DFT results

When Y<sub>5</sub>Cu<sub>4</sub>In (P4/mmm) is calculated with r²SCAN, the electrons per atom (filled shells, In 5p) is 2.3 and the band centre from the Fermi level (filled shells, In 5p) is -2.12 eV.
When a neutral O vacancy in La3Mn2Sb3O14 (R-3m) (site 18h at 0.15 0.85 0.44, O-rich) is calculated with r²SCAN+U, the change of net moment is 0.0 μB.